With r2SCAN+rVV10, we obtain for CuAu(101) on BeAl2O4(100) (olivine structure) an interface spacing of 2.01 Å.
With r2SCAN+rVV10, we obtain for Ni(111) on HfO2(001) (tetragonal zirconia structure) an interface spacing of 1.67 Å.
With r2SCAN+rVV10, we obtain for Pd(111) on LaOBr(001) (matlockite structure) an interface spacing of 2.42 Å.
Calculations on Sc2O3(110) (bixbyite type) with a Cd(0001) overlayer with r2SCAN+rVV10 yield an interface spacing of 2.49 Å.